DFT results

DFT (LDA) predicts that ScAuGe (scandium gold germanide) (No. 186) (remark: doubtful) has a density of states within about 0.2 eV of the Fermi energy of 0.186 states/eV per atom. BLYP gives Cd<sub>2</sub>ZnGe (cadmium zinc germanide) (No. 216) a density of states within about 0.2 eV of the Fermi energy of 0.419 states/eV per atom and an average band velocity magnitude at E<sub>F</sub> of 8.554 10⁵ m/s. DFT-r2SCAN predicts that ZrS (zirconium sulfide) (No. 187) (lattice parameters set to TiS values) has a density of states within about 0.2 eV of the Fermi energy of 0.143 states/eV per atom. PBE+D4 gives body-centered cubic K (+1% [110] uniaxial strain) a density of states within about 0.2 eV of the Fermi energy of 0.729 states/eV per atom, an average band velocity magnitude at E<sub>F</sub> of 8.381 10⁵ m/s, a strain energy of -0.378 meV per atom and a uniaxial stress (tension positive) of -0.047 GPa.